Within DFT (r2SCAN), Sr2PtGe3 (space group Pmm2) is found to have a K_0 of 61 GPa.
Within DFT (r2SCAN), Pd2NiGa (space group Fmmm) is found to have a K_0 of 177 GPa.
Within DFT (r2SCAN), TiMnPtAl (space group F-43m) is found to have a K_0 of 208 GPa.
YSc3C2Te2 (space group P3m1) was studied in DFT (r2SCAN), where its K_0 equals 102 GPa.
Within DFT (r2SCAN), FePd12Cu3 (space group P4/mmm) is found to have a K_0 of 179 GPa.
Within r²SCAN+rVV10, AuInSnSe3 (space group Cmcm) is found to have a K_0 of 47 GPa.
BaIr8Ga6Bi2 (space group P4/mmm) was studied in DFT (r2SCAN), where its K_0 equals 116 GPa.
Pd3Al (space group I4/mcm) was studied in DFT (r2SCAN), where its K_0 equals 175 GPa.
Within r²SCAN+rVV10, C3H7O2N (space group P-1) is found to have a K_0 of 11 GPa.
InSe2 (space group P21/c) was studied in r²SCAN+rVV10, where its K_0 equals 32 GPa.
Y3RuIn5 (space group P-62m) was studied in DFT (r2SCAN), where its K_0 equals 74 GPa.
Zn2AuAlS4 (space group R-3m) was studied in DFT (r2SCAN), where its K_0 equals 81 GPa.